Within DFT (LDA), ScAgS2 (P-3m1) is found to have a unit cell volume (4 atoms) of 70.83 Å³.
orthorhombic TiMo5 (Cmmm) was studied in r2SCAN+SOC, where its unit cell volume equals 187.5 Å³ and its number of atoms in the cell equals 12.